Calculated properties

crystal & space group & theory & volume of the conventional unit cell (hexagonal axes) [Å³] & number of formula units Z & volume per atom [Å³] \\
\hline
K3Sc3HfSe8 & R-3m & r²SCAN+rVV10 & 1213 & 3 & 26.95 \\